Computed values

formula	method	remark	result
R3m BaTiO3(11-20) on P-4m2 AlInP2(100) [zincblende (110)]	r2SCAN+rVV10 with HSE06 band edges	-	VBO (BaTiO$_{3}$ relative to AlInP$_{2}$) -3.59 eV; CBO (BaTiO$_{3}$ relative to AlInP$_{2}$) -2.11 eV
Lu$_{2}$Ti$_{2}$O$_{7}$ (100)/Ba$_{3}$SiO$_{5}$ (001)	r2SCAN+rVV10 with HSE06 band edges	-	VBO (Lu$_{2}$Ti$_{2}$O$_{7}$ relative to Ba$_{3}$SiO$_{5}$) -1.10 eV; CBO (Lu$_{2}$Ti$_{2}$O$_{7}$ relative to Ba$_{3}$SiO$_{5}$) -1.77 eV
RuTe$_{2}$ (111)/MoSe$_{2}$ (0001)	r2SCAN+rVV10 with HSE06 band edges	-	VBO (RuTe$_{2}$ relative to MoSe$_{2}$) -0.49 eV; CBO (RuTe$_{2}$ relative to MoSe$_{2}$) -1.19 eV
P63mc BeO(11-20) on F-43m AlSb(110)	r2SCAN+rVV10 with HSE06 band edges	-	VBO (BeO relative to AlSb) -4.59 eV; CBO (BeO relative to AlSb) 3.45 eV
Fm-3m ZrO2(111) on Pmn21 Cu2MgSiS4(010)	r2SCAN+rVV10 with HSE06 band edges	-	VBO (ZrO$_{2}$ relative to Cu$_{2}$MgSiS$_{4}$) -2.50 eV; CBO (ZrO$_{2}$ relative to Cu$_{2}$MgSiS$_{4}$) -0.610 eV
Ca$_{3}$WO$_{6}$ (10-1)/ZnGa$_{2}$O$_{4}$ (110)	r2SCAN+rVV10 with HSE06 band edges	-	VBO (Ca$_{3}$WO$_{6}$ relative to ZnGa$_{2}$O$_{4}$) -0.115 eV; CBO (Ca$_{3}$WO$_{6}$ relative to ZnGa$_{2}$O$_{4}$) 0.0854 eV
TlF (100)/hexagonal GaN (11-20)	r2SCAN+rVV10 with HSE06 band edges	-	VBO (TlF relative to GaN) -0.58 eV; CBO (TlF relative to GaN) -0.29 eV
I-43d Sc4C3(100) on I222 Ag2BaSnSe4(001)	r2SCAN+rVV10 with HSE06 band edges	-	VBO (Sc$_{4}$C$_{3}$ relative to Ag$_{2}$BaSnSe$_{4}$) 1.02 eV; CBO (Sc$_{4}$C$_{3}$ relative to Ag$_{2}$BaSnSe$_{4}$) 1.11 eV
AlAs (111)A/AlP (111)B, lattice match 3	HSE06 hybrid DFT	not checked against measurements	VBO (AlAs relative to AlP) 0.64 eV; CBO (AlAs relative to AlP) 0.36 eV
P2/c ZnWO4(010) on P2/c ScNbO4(010)	r2SCAN+rVV10 with HSE06 band edges	-	VBO (ZnWO$_{4}$ relative to ScNbO$_{4}$) -0.159 eV; CBO (ZnWO$_{4}$ relative to ScNbO$_{4}$) -0.947 eV
cubic GeTe (100)/PrOBr (001)	r2SCAN+rVV10 with HSE06 band edges	4f levels left out	VBO (GeTe relative to PrOBr) 3.50 eV; CBO (GeTe relative to PrOBr) -1.60 eV
Pm-3m Mg3NF3(100) on R-3m RbSmS2(0001)	r2SCAN+rVV10 with HSE06 band edges	4f levels left out	VBO (Mg$_{3}$NF$_{3}$ relative to RbSmS$_{2}$) -1.85 eV; CBO (Mg$_{3}$NF$_{3}$ relative to RbSmS$_{2}$) 0.54 eV
YCuS$_{2}$ (001)/PbTi$_{3}$O$_{7}$ (101)	r2SCAN+rVV10 with HSE06 band edges	-	VBO (YCuS$_{2}$ relative to PbTi$_{3}$O$_{7}$) 1.94 eV; CBO (YCuS$_{2}$ relative to PbTi$_{3}$O$_{7}$) 1.30 eV
orthorhombic perovskite BaTiO$_{3}$ (100)/tetragonal GeO$_{2}$ (100)	r2SCAN+rVV10 with HSE06 band edges	-	VBO (BaTiO$_{3}$ relative to GeO$_{2}$) 0.81 eV; CBO (BaTiO$_{3}$ relative to GeO$_{2}$) 0.58 eV
P4/mmm K2PtCl4(111) on Pmc21 ScAlN2(010) [wurtzite (10-10)]	r2SCAN+rVV10 with HSE06 band edges	-	VBO (K$_{2}$PtCl$_{4}$ relative to ScAlN$_{2}$) -1.30 eV; CBO (K$_{2}$PtCl$_{4}$ relative to ScAlN$_{2}$) -2.44 eV
P21/c TaON(100) on Fm-3m ZrO2(110)	r2SCAN+rVV10 with HSE06 band edges	-	VBO (TaON relative to ZrO$_{2}$) -0.550 eV; CBO (TaON relative to ZrO$_{2}$) -2.47 eV
La$_{2}$Zr$_{2}$O$_{7}$ (110)/ZnSnSb$_{2}$ (110)	r2SCAN+rVV10 with HSE06 band edges	-	VBO (La$_{2}$Zr$_{2}$O$_{7}$ relative to ZnSnSb$_{2}$) -3.57 eV; CBO (La$_{2}$Zr$_{2}$O$_{7}$ relative to ZnSnSb$_{2}$) 1.62 eV
Zn$_{2}$SiO$_{4}$ (21-31)/Na$_{3}$As (0001)	r2SCAN+rVV10 with HSE06 band edges	-	VBO (Zn$_{2}$SiO$_{4}$ relative to Na$_{3}$As) -3.20 eV; CBO (Zn$_{2}$SiO$_{4}$ relative to Na$_{3}$As) 0.93 eV
Cu$_{2}$CdSnTe$_{4}$ (001)/MgRh$_{2}$O$_{4}$ (100)	r2SCAN+rVV10 with HSE06 band edges	-	VBO (Cu$_{2}$CdSnTe$_{4}$ relative to MgRh$_{2}$O$_{4}$) 0.912 eV; CBO (Cu$_{2}$CdSnTe$_{4}$ relative to MgRh$_{2}$O$_{4}$) -1.69 eV
F-43m TaRuSb(110) on I-42m Cu2HgGeS4(110)	r2SCAN+rVV10 with HSE06 band edges	-	VBO (TaRuSb relative to Cu$_{2}$HgGeS$_{4}$) 0.03 eV; CBO (TaRuSb relative to Cu$_{2}$HgGeS$_{4}$) 0.20 eV
KErS$_{2}$ (10-14)/Ta$_{2}$O$_{5}$ (100)	r2SCAN+rVV10 with HSE06 band edges	4f levels left out	VBO (KErS$_{2}$ relative to Ta$_{2}$O$_{5}$) 2.59 eV; CBO (KErS$_{2}$ relative to Ta$_{2}$O$_{5}$) 1.10 eV
ZnGa$_{2}$Se$_{4}$ (100)/KMgF$_{3}$ (100)	r2SCAN+rVV10 with HSE06 band edges	-	VBO (ZnGa$_{2}$Se$_{4}$ relative to KMgF$_{3}$) 2.32 eV; CBO (ZnGa$_{2}$Se$_{4}$ relative to KMgF$_{3}$) -5.05 eV
PbS (110)/PrAlO$_{3}$ (11-20)	r2SCAN+rVV10 with HSE06 band edges	4f levels left out	VBO (PbS relative to PrAlO$_{3}$) 2.67 eV
Rb$_{2}$PtC$_{2}$ (10-10)/CdGeAs$_{2}$ (100)	r2SCAN+rVV10 with HSE06 band edges	-	VBO (Rb$_{2}$PtC$_{2}$ relative to CdGeAs$_{2}$) -0.04 eV; CBO (Rb$_{2}$PtC$_{2}$ relative to CdGeAs$_{2}$) 0.99 eV
Fd-3m Ag2MoO4(111) on R-3m YOF(0001)	r2SCAN+rVV10 with HSE06 band edges	-	VBO (Ag$_{2}$MoO$_{4}$ relative to YOF) 0.84 eV; CBO (Ag$_{2}$MoO$_{4}$ relative to YOF) -2.32 eV
Rb$_{2}$HgO$_{2}$ (001)/CsS (101), lattice match 2	r2SCAN+rVV10 with HSE06 band edges	-	VBO (Rb$_{2}$HgO$_{2}$ relative to CsS) -0.501 eV; CBO (Rb$_{2}$HgO$_{2}$ relative to CsS) 0.189 eV
MnTiO$_{3}$ (01-12)/trigonal SiO$_{2}$ (10-10)	r2SCAN+rVV10 with HSE06 band edges	-	VBO (MnTiO$_{3}$ relative to SiO$_{2}$) 2.63 eV; CBO (MnTiO$_{3}$ relative to SiO$_{2}$) -1.87 eV
R-3m CdCl2(0001) on P-4m2 HgCdTe2(001) [zincblende (100)]	r2SCAN+rVV10 with HSE06 band edges	-	VBO (CdCl$_{2}$ relative to HgCdTe$_{2}$) -3.83 eV; CBO (CdCl$_{2}$ relative to HgCdTe$_{2}$) 0.594 eV
KBr (100)/K$_{2}$Se (111)	r2SCAN+rVV10 with HSE06 band edges	-	VBO (KBr relative to K$_{2}$Se) -1.93 eV; CBO (KBr relative to K$_{2}$Se) 0.621 eV
rhombohedral InSe (0001)/Pr$_{2}$O$_{2}$Te (101)	r2SCAN+rVV10 with HSE06 band edges	4f levels left out	VBO (InSe relative to Pr$_{2}$O$_{2}$Te) -1.63 eV; CBO (InSe relative to Pr$_{2}$O$_{2}$Te) -2.76 eV
CuAlSe$_{2}$ (110)/Rb$_{2}$Se (110)	r2SCAN+rVV10 with HSE06 band edges	-	VBO (CuAlSe$_{2}$ relative to Rb$_{2}$Se) 0.359 eV; CBO (CuAlSe$_{2}$ relative to Rb$_{2}$Se) 0.0379 eV
Fm-3m Ba2MgWO6(100) on Cmcm BaZnOS(010)	r2SCAN+rVV10 with HSE06 band edges	-	VBO (Ba$_{2}$MgWO$_{6}$ relative to BaZnOS) -1.19 eV; CBO (Ba$_{2}$MgWO$_{6}$ relative to BaZnOS) -0.28 eV